Simulation summary

* LaCuAl$_{3}$ in I$\bar{4}$m2, no. 119: DFT (r2SCAN) maximum ρλ over the transport axes 23.4 ×10⁻¹⁶ Ω m²